Calculated properties

We ran DFT (r2SCAN) on Ba2CuPd3Sb4 (P-4m2, no. 115) and found that its width of the hyperbolic region is 0.00 eV and its average interband dielectric loss factor ε″ over the 800–2500 nm band is 26. When Cu5Ga7Sr (Imm2, no. 44) is calculated with DFT (r2SCAN), the width of the hyperbolic region is 0.00 eV and the average interband dielectric loss factor ε″ over the 800–2500 nm band is 55. We ran DFT (r2SCAN) on AlCaMg6 (Amm2, no. 38) and found that its width of the hyperbolic region is 0.00 eV and its average interband dielectric loss factor ε″ over the 800–2500 nm band is 54. When La2Mg4NiIr (Amm2) is calculated with DFT (r2SCAN), the width of the hyperbolic region is 0.00 eV and the average interband dielectric loss factor ε″ over the 800–2500 nm band is 34.